* V2Co3 (I4/mmm): GGA-PBEsol volume of the unit cell (Z = 2) 111.0 Å³
* Hf2TaTiO8 (C222): r²SCAN volume of the unit cell 318.6 Å³, number of formula units Z 2
* Mo4TiSe8Te2 (P3m1): rev-vdW-DF2 volume of the unit cell 321.2 Å³, number of formula units Z 1
* Hf3WC4 (C2/m): PET-OMAD-S (machine-learned potential) volume of the unit cell 185.5 Å³, number of formula units Z 2
* Hf3MoC4 (Pm-3m): PET-OMAD-S (machine-learned potential) volume of the unit cell 93.11 Å³, number of atoms in the cell 8
* MoPd6In (P4/mmm): r²SCAN volume of the unit cell 123.4 Å³, number of formula units Z 1
* lithium calcium silicate (I-42m): r²SCAN+rVV10 volume of the unit cell 161.6 Å³, number of atoms in the cell 16, volume per atom 10.10 Å³
* Ge7C (Amm2): GGA-PBEsol volume of the unit cell 337.8 Å³, number of atoms in the cell 16
* Nb5MnRh4 (P4/mmm): GGA-PBEsol volume of the unit cell (Z = 1) 151.0 Å³
* YAg4Al (F-43m): r²SCAN volume of the unit cell (24 atoms) 465.0 Å³
* Zr3TaNi2 (Fd-3m): r²SCAN volume of the unit cell (96 atoms) 1713 Å³, volume per atom 17.84 Å³
* WSeTe (Cm): rVV10 volume of the unit cell (Z = 4) 287.8 Å³, volume per atom 23.98 Å³
* V2Fe2Co (Cmc21): r²SCAN volume of the unit cell (20 atoms) 241.0 Å³
* ScMg9N2 (R3m): GGA-PBEsol volume of the unit cell (hexagonal axes) 673.2 Å³, number of formula units Z 3
* Pt8Sn (I4/mmm): r²SCAN volume of the unit cell 282.4 Å³, number of formula units Z 2
* indium(I) iodide (Cmcm): r²SCAN volume of the unit cell 302.7 Å³, number of atoms in the cell 8
* MgAgZn (Imma): SCAN volume of the unit cell (12 atoms) 203.6 Å³
* Nb3Pd (Pm-3n): TPSS volume of the unit cell (8 atoms) 137.8 Å³, volume per atom 17.23 Å³
* BaZnO (Cmcm): r²SCAN volume of the unit cell (Z = 4) 247.9 Å³
* Mo2CoS4 (C2/m): r²SCAN volume of the unit cell 212.7 Å³, number of formula units Z 2, volume per atom 15.19 Å³
* CrSbPoO6 (P-31c): r²SCAN+U volume of the unit cell (18 atoms) 221.4 Å³
* Hg2Cd4SeTe5 (P3m1): PET-MAD-S 1.6 (machine-learned potential) volume of the unit cell (Z = 1) 411.2 Å³, volume per atom 34.27 Å³
* ScRuGa5 (P4/mmm): WC volume of the unit cell 117.2 Å³, number of formula units Z 1
* 7M-calcium pyrotantalate: BLYP volume of the unit cell (Z = 28) 4189 Å³